DFT results

When Ag2CdSiSe3S (space group Cm) is calculated with HSE06 with spin–orbit coupling, the undoped electrical conductivity over relaxation time along the best-conducting direction at 900 K is 0.00058 ×10¹⁸ per Ω m s, the σ_2/τ (undoped, 900 K) is 0.00053 ×10¹⁸ per Ω m s and the electrical conductivity divided by relaxation time (undoped, third-best conducting axis, 900 K) is 0.00041 ×10¹⁸ per Ω m s.